Computed values

AgNiCoO₄ (space group No. 62); DFT-HSE06; theoretical direct gap Eg^dir 1.36 eV
C₈H₁₂N₁₂ (space group No. 14); DFT-HSE06; theoretical direct gap Eg^dir 3.24 eV; theoretical Eg^SOC 3.24 eV
MgIn2SnAs4 (space group I-42m); DFT-HSE06; theoretical direct gap Eg^dir 0.92 eV; theoretical Eg^SOC 0.81 eV; theoretical smallest same-k valence-to-conduction gap with SOC 0.81 eV
Cs₃W₂NCl₁₀ (space group No. 139); DFT-HSE06; theoretical direct gap Eg^dir 1.18 eV
MgOsO₄ (space group No. 65); DFT-HSE06; theoretical direct gap Eg^dir 1.71 eV; theoretical Eg^SOC 1.81 eV
BaSrMgWO₆ (space group No. 216); DFT-HSE06; theoretical direct gap Eg^dir 4.48 eV; theoretical Eg^SOC 4.39 eV; density 6.84 g/cc; energy relative to competing phases 10 meV/atom
vaesite (NiS₂); HSEsol; theoretical direct gap Eg^dir 2.27 eV
half-Heusler TiPdGe; DFT-HSE06; theoretical direct gap Eg^dir 2.04 eV; density 7.34 g/cc; energy relative to competing phases 82 meV/atom
C₁₂H₈Ag₂N₈O₆ (space group No. 15); r2SCAN+rVV10; theoretical direct gap Eg^dir 1.40 eV
TlSr₃NiO₆ (space group No. 15); DFT-HSE06; theoretical direct gap Eg^dir 2.53 eV; theoretical Eg^SOC 2.36 eV
Cs₆SI₂Cl₂ (space group No. 12); r2SCAN+rVV10; theoretical direct gap Eg^dir 2.09 eV; theoretical Eg^SOC 2.08 eV
CsRbAu₂ZrTe₄ (space group No. 3); DFT-HSE06; theoretical direct gap Eg^dir 2.11 eV; theoretical Eg^SOC 1.82 eV; theoretical smallest same-k valence-to-conduction gap with SOC 2.05 eV